DFT results

Calculations on MgCdCo2O4 (Pm) with DFT (PBE) yield a unit-cell volume of 105.6 Å³ and a number of formula units Z of 1.